First-principles data

L12 TaCo3 in Pm-3m, #221, +0.75% shear deformation between [001] and [110]; WC+SOC; near-Fermi-level density of states (DOS, window half-width ≈ 0.2 eV): 0.976 states/eV per atom; mean carrier speed at the Fermi energy: 2.521 10⁵ m/s
(010) LaCo2Zn5 surface in Immm, #71, t_film = 10.8 Å; BEEF-vdW; work function Φ: 4.15 eV
LaVB4 in P6/mmm, #191; DFT (r2SCAN); optical absorption per unit volume of a small spherical particle in water between 400 and 700 nm: 13 μm²/μm³; optical absorption per unit volume of a small spherical particle in water between 700 and 1350 nm: 3.7 μm²/μm³
Zr3RhIr2Zn3 in P-62m, #189; DFT (r2SCAN); ω_p: 3.43 eV; v_F,rms: 3.00 ×10⁵ m/s; ρ_0 × λ: 13.5 ×10⁻¹⁶ Ω m²; lowest plasma frequency ω_p: 3.21 eV; maximum plasma energy ħω_p: 3.54 eV; ρλ along the most favorable axis: 12.3 ×10⁻¹⁶ Ω m²
BaMgAg2Nb2O8 in P-3, #147, in the BaMgAg2As2O8 lattice; HSE06+BSE; binding energy of the first direct exciton: 0.677 eV; n at 589 nm including e–h interaction: 2.155
Ba0.733Sr0.267S3 in P-421m, random alloy; r²SCAN+rVV10; mixing enthalpy: 3.2 meV atom⁻¹; solid-solution interaction parameter W: 0.066 eV per shared site; ρ: 3.82 g cm⁻³; volume in excess of the Vegard's law prediction: 0.2 %
In3GaTeSeS2 in Pm, #6, superlattice period 2 + 2; DFT-PBEsol; reciprocal of the direction-averaged inverse hole effective mass: 0.648 m_e
MnNi5Al4 in P4/mmm, #123; DFT (r2SCAN) (remark: metallic, and in good metals electrons carry most of the heat); bulk-to-shear modulus ratio: 2.40; P-wave velocity V_P: 6.46 km s⁻¹; shear-wave speed c_s: 3.35 km s⁻¹; mean sound speed: 3.75 km s⁻¹; Θ_D: 489 K; theoretical minimum κ_L: 1.4 W/(m·K)
ZrTa5 in Cmmm, #65; DFT (r2SCAN); theoretical band-gap energy: 0.00 eV
Mg4SnGe in R-3m, #166, absolute temperature 300 K; DFT (r2SCAN); third- to second-order force ratio F_3/F_2 in percent at classical thermal displacements: 21; 4ph percentage of the scattering rate of heat-carrying modes: 5; wave-like tunneling share of κ_L in percent: 4
Cu2MgSnSe4 (copper magnesium tin selenide) in Pmn21, #31; DFT (r2SCAN); C11: 91.4 GPa; C12: 45.6 GPa; C13: 35.9 GPa; C22: 89.0 GPa; C23: 38.4 GPa; C33: 108 GPa
Ru2Ta3O10 in P42/mnm; DFT (r2SCAN) (remark: the magnetic order is undecided); largest local moment: 0.31 Bohr magnetons; μ_0M_s: 0.07 T; absolute value of the spin polarization at E_F: 100 %; magnetic energy difference ΔE = E_other − E_FM (lowest-energy other order): 2.1 meV per magnetic atom
Hg5N4 in C2/m, #12; r²SCAN+rVV10; principal component of the electric field gradient at the nitrogen site: -11.3 ×10²¹ V/m²; asymmetry parameter of the electric field gradient at N: 0.00; absolute value of the nuclear quadrupole coupling constant of nitrogen: 5.58 MHz; max. NQR freq. (N): 4.20 MHz
ScZrZn2 in Cmcm; DFT (r2SCAN); ρλ product along the least favorable axis: 26.1 ×10⁻¹⁶ Ω m²
IrAuIn4 in P4/mmm, #123; DFT (r2SCAN); optical absorption per unit volume of a small spherical particle in water between 400 and 700 nm: 20 μm²/μm³; optical absorption per unit volume of a small spherical particle in water between 700 and 1350 nm: 3.7 μm²/μm³
full-Heusler Ba2AuSb; r²SCAN with spin–orbit coupling (remark: The undoped crystal's own electrons and holes change the coefficient by 10 μV/K or more up to 10¹⁹ per cm³ at 900 K, and the second set's often at heavier doping and lower temperature too. Those values hang on the gap, and on giving electrons and holes the same relaxation time. r2SCAN usually makes a gap too narrow. HSE06 gives these bands a gap of 0.90 eV); intrinsic carrier conc. (T = 600 K): 3.4e+16 cm^-3; intrinsic carrier conc. (T = 900 K): 1.1e+18 cm^-3